Simulation summary

Crystal & Space group & Method & Result \\
\hline
trigonal Cl9 Mn2 Sn1 Tl3 & P-3m1 & r²SCAN+U+rVV10 & electron effective mass in the ab plane 0.56 m₀; c-axis electron effective mass 0.58 m₀ \\
Rb2Li2PuO4 & C2/m & r2SCAN & electron effective mass along b 17 m₀; effective electron mass at 8° to the a* axis 31 m₀ \\
eldfellite-type NaV(SO₄)₂ & - & r²SCAN+U & electron effective mass along b 6.9 m₀; me* along a 26 m₀ \\
monoclinic Gd1 S3 Tl3 & P2₁/m & r²SCAN+rVV10 & electron effective mass along b 0.24 m₀; effective mass of electrons at an angle of 14° to the normal of the ab plane 0.29 m₀; electron effective mass along a direction 14° from [100] 0.59 m₀ \\
monoclinic Ag1 As1 O2 & C2 & r2SCAN & effective mass of electrons at an angle of 4° to the normal of the ab plane 1.2 m₀; electron effective mass along a direction 4° from [100] 1.5 m₀; electron effective mass along b 2.0 m₀ \\
rhombohedral Ca1 Ir2 O12 Sr7 & R32 & r2SCAN & electron effective mass in the ab plane 4.2 m₀; c-axis electron effective mass 8.8 m₀ \\
monoclinic F7 Na2 Tc1 & C2/c & r2SCAN & electron effective mass along b 48 m₀ \\
triclinic K1 Rb1 Se3 Sn1 & P-1 & r²SCAN+rVV10 & me* at 20° from [10−1] 0.38 m₀; me* at 16° from [1−10] 0.46 m₀; me* at 15° from [101] 0.66 m₀ \\